[r2SCAN+U+rVV10] NiS₂O₆F₂ in No. 147: single-crystal elastic constant C11 = 72.2 GPa, single-crystal elastic constant C12 = 3.5 GPa, single-crystal elastic constant C13 = 14.8 GPa, single-crystal elastic constant C33 = 32.3 GPa, single-crystal elastic constant C44 = 19.1 GPa, single-crystal elastic constant C14 = -7.7 GPa
[r2SCAN+rVV10] C₁₄H₈Cl₂ in No. 2: single-crystal elastic constant C44 = 5.9 GPa, single-crystal elastic constant C55 = 5.5 GPa, single-crystal elastic constant C66 = 3.2 GPa, single-crystal elastic constant C14 = -0.4 GPa, single-crystal elastic constant C15 = 0.5 GPa, single-crystal elastic constant C16 = -0.9 GPa
[r2SCAN+U] CoIn2SnO6 in R3: single-crystal elastic constant C11 = 296 GPa, single-crystal elastic constant C12 = 156 GPa, single-crystal elastic constant C13 = 111 GPa, single-crystal elastic constant C33 = 226 GPa, single-crystal elastic constant C44 = 62.1 GPa, single-crystal elastic constant C14 = 11.2 GPa
[r2SCAN+U] CoTeO₄ in No. 14: single-crystal elastic constant C44 = 135 GPa, single-crystal elastic constant C55 = 97.4 GPa, single-crystal elastic constant C66 = 119 GPa, single-crystal elastic constant C15 = 36.2 GPa, single-crystal elastic constant C25 = -20.3 GPa, single-crystal elastic constant C35 = 17.4 GPa
[r²SCAN] 10H-ZnS: single-crystal elastic constant C11 = 130 GPa, single-crystal elastic constant C12 = 60.2 GPa, single-crystal elastic constant C13 = 45.3 GPa, single-crystal elastic constant C33 = 147 GPa, single-crystal elastic constant C44 = 30.8 GPa
[r²SCAN] RhGeS in P21: single-crystal elastic constant C46 = -19.2 GPa
[r²SCAN] MgZn₄In in No. 216: single-crystal elastic constant C11 = 73.5 GPa, single-crystal elastic constant C12 = 66.2 GPa, single-crystal elastic constant C44 = 7.4 GPa
[r²SCAN] Sr2HoNbO6 in P21/c: single-crystal elastic constant C11 = 246 GPa, single-crystal elastic constant C12 = 117 GPa, single-crystal elastic constant C13 = 94.0 GPa, single-crystal elastic constant C22 = 250 GPa, single-crystal elastic constant C23 = 84.4 GPa, single-crystal elastic constant C33 = 273 GPa
[r²SCAN] KZnBr₃·2H₂O in No. 14: single-crystal elastic constant C11 = 25.6 GPa, single-crystal elastic constant C12 = 9.7 GPa, single-crystal elastic constant C13 = 7.8 GPa, single-crystal elastic constant C22 = 23.2 GPa, single-crystal elastic constant C23 = 9.8 GPa, single-crystal elastic constant C33 = 22.8 GPa
[r²SCAN] LaGe in No. 63: single-crystal elastic constant C11 = 116 GPa, single-crystal elastic constant C12 = 44.3 GPa, single-crystal elastic constant C13 = 51.3 GPa, single-crystal elastic constant C22 = 129 GPa, single-crystal elastic constant C23 = 26.3 GPa, single-crystal elastic constant C33 = 113 GPa
[r²SCAN] Y₃Ag₄MnS₈ in No. 12: single-crystal elastic constant C46 = 7.8 GPa
[r2SCAN+rVV10] Mg4Se3S in Pmn21: single-crystal elastic constant C11 = 78.7 GPa, single-crystal elastic constant C12 = 44.8 GPa, single-crystal elastic constant C13 = 38.0 GPa, single-crystal elastic constant C22 = 78.6 GPa, single-crystal elastic constant C23 = 38.1 GPa, single-crystal elastic constant C33 = 79.2 GPa
[r²SCAN] WNi in P21/m: single-crystal elastic constant C46 = -30.2 GPa
[r²SCAN] Pd₆CuAg₂ in No. 12: single-crystal elastic constant C44 = 74.7 GPa, single-crystal elastic constant C55 = 43.1 GPa, single-crystal elastic constant C66 = 75.5 GPa, single-crystal elastic constant C15 = 22.5 GPa, single-crystal elastic constant C25 = 1.7 GPa, single-crystal elastic constant C35 = -21.7 GPa
[r²SCAN] Mg₄IrSn in No. 2: single-crystal elastic constant C45 = 0.6 GPa, single-crystal elastic constant C46 = 3.2 GPa, single-crystal elastic constant C56 = -2.7 GPa
[r2SCAN+rVV10] C₆H₁₀INO₂ in No. 2: single-crystal elastic constant C11 = 15.4 GPa, single-crystal elastic constant C12 = 7.4 GPa, single-crystal elastic constant C13 = 8.3 GPa, single-crystal elastic constant C22 = 20.8 GPa, single-crystal elastic constant C23 = 10.7 GPa, single-crystal elastic constant C33 = 25.6 GPa
[r²SCAN] BaAgAl₂ in No. 63: single-crystal elastic constant C11 = 106 GPa, single-crystal elastic constant C12 = 22.7 GPa, single-crystal elastic constant C13 = 33.4 GPa, single-crystal elastic constant C22 = 70.2 GPa, single-crystal elastic constant C23 = 24.9 GPa, single-crystal elastic constant C33 = 80.5 GPa
[r2SCAN+rVV10] GaRhO₃ in No. 36: single-crystal elastic constant C11 = 353 GPa, single-crystal elastic constant C12 = 93.4 GPa, single-crystal elastic constant C13 = 125 GPa, single-crystal elastic constant C22 = 101 GPa, single-crystal elastic constant C23 = 49.6 GPa, single-crystal elastic constant C33 = 267 GPa
[r2SCAN+rVV10] RbFeS₂ in No. 15: single-crystal elastic constant C46 = -2.3 GPa
[r²SCAN] Tb₂Cu(SO₄)₂(TeO₃)₂ in No. 2: single-crystal elastic constant C45 = 6.7 GPa, single-crystal elastic constant C46 = -3.4 GPa, single-crystal elastic constant C56 = 2.8 GPa
[r²SCAN] Co₃Te₂Se₂ in No. 12: single-crystal elastic constant C46 = -6.9 GPa
[r²SCAN] Zr₄Ir₇Ge₆ in No. 229: single-crystal elastic constant C11 = 338 GPa, single-crystal elastic constant C12 = 152 GPa, single-crystal elastic constant C44 = 116 GPa
[r²SCAN] Li2SrSnS4 in I-42m: single-crystal elastic constant C11 = 85.5 GPa, single-crystal elastic constant C12 = 27.0 GPa, single-crystal elastic constant C13 = 28.5 GPa, single-crystal elastic constant C33 = 47.8 GPa, single-crystal elastic constant C44 = 22.0 GPa, single-crystal elastic constant C66 = 23.5 GPa
[r2SCAN+U and HSE06] Y₂MnSnO₆ in No. 146: single-crystal elastic constant C15 = -1.0 GPa